formula	space group	functional	DOS(E<sub>F</sub>) [per eV per atom]
HfPtGe	Pnma	r2SCAN meta-GGA	0.050
RbZn13	Fm-3c	r2SCAN meta-GGA	0.14
La<sub>3</sub>Ga<sub>3</sub>Ge<sub>2</sub>	Cmcm	r2SCAN meta-GGA	0.50
YSbAs<sub>2</sub>	Pm	r2SCAN+rVV10	0.041
Au<sub>2</sub>F	C2	r2SCAN meta-GGA	0.26
TiAu<sub>6</sub>Al<sub>2</sub>	Fmmm	r2SCAN meta-GGA	0.24
Mg8Pd2Sn3	Cmmm	r2SCAN meta-GGA	0.29
Ca<sub>3</sub>Cu<sub>4</sub>Si<sub>2</sub>	C2/m	r2SCAN meta-GGA	0.34